Formula, Symmetry, Functional, Result
GdMg3, "Fm-3m, #225", r2SCAN+rVV10, volume of the conventional unit cell 391.2 Å³; number of atoms in the cell 16; volume per atom 24.45 Å³
Pb2Hf2P3Cl3, "P-6m2, #187", DFT (PBE), volume of the conventional unit cell 230.7 Å³; number of atoms in the cell 10; volume per atom 23.07 Å³
ordered Ga0.75Al0.25N, "R3m, #160", PET-OMat-S (machine-learned potential), "volume of the conventional unit cell (hexagonal axes, 24 atoms) 275.3 Å³"
MnPd5, "Cmmm, #65", DFT (r2SCAN), volume of the conventional unit cell 178.9 Å³; number of atoms in the cell 12
WSiAs, P4/nmm, r2SCAN+SOC, volume of the conventional unit cell (Z = 2) 92.49 Å³
Pd3Pt3Ag2, "C2/m, #12", BEEF-vdW, volume of the conventional unit cell 261.0 Å³; number of atoms in the cell 16; volume per atom 16.31 Å³
K2BaPtO4, "I-4m2, #119", SevenNet-0 (machine-learned potential), volume of the conventional unit cell (Z = 2) 299.9 Å³; volume per atom 18.74 Å³
Tb3CuO6, "P-1, #2", r2SCAN+U, volume of the conventional unit cell 130.2 Å³; number of formula units Z 1; volume per atom 13.02 Å³
Be2Ta3N4, "P63/mmc, #194", DFT (r2SCAN), volume of the conventional unit cell (18 atoms) 167.9 Å³; volume per atom 9.330 Å³
In6As, R-3m, PET-OMAD-S (machine-learned potential), "volume of the conventional unit cell (hexagonal axes, 42 atoms) 1375 Å³"
Ca2SbI, "R-3m, #166", r2SCAN+rVV10, "volume of the conventional unit cell (hexagonal axes, 12 atoms) 409.9 Å³; volume per atom 34.16 Å³"
Au8ZnAl2, "P-1, #2", SevenNet-0 (machine-learned potential), volume of the conventional unit cell 194.2 Å³; number of formula units Z 1
Hg2CdSTe2, "Cm, #8", Stillinger-Weber (force field), volume of the conventional unit cell (Z = 2) 366.7 Å³; volume per atom 30.56 Å³
CsLaCdN2, Cmc21, PET-MAD-S 1.6 (machine-learned potential), volume of the conventional unit cell (20 atoms) 425.6 Å³
Mg3Rh2NiIn3, P-62m, SevenNet-l3i5 (machine-learned potential), volume of the conventional unit cell 163.2 Å³; number of formula units Z 1
La2MnCo3Si4, "C222, #21", DFT (r2SCAN), volume of the conventional unit cell 332.0 Å³; number of formula units Z 2; volume per atom 16.60 Å³